DFT results

Ti$_5$Au$_2$Al (No. 139) was studied in r2SCAN, where its electric field gradient V$_{zz}$ at Al equals 0.15 ×10²¹ V/m², its electric field gradient asymmetry η at the aluminum nucleus equals 0.00, its size of the Al NMR quadrupolar coupling C$_Q$ equals 0.535 MHz and its position of the highest-frequency peak in the aluminum NQR spectrum equals 0.161 MHz.
Within r2SCAN, YAu$_5$ (No. 189) is found to have an electric field gradient V$_{zz}$ at Y of -1.02 ×10²¹ V/m² and an electric field gradient asymmetry η at the yttrium nucleus of 0.00.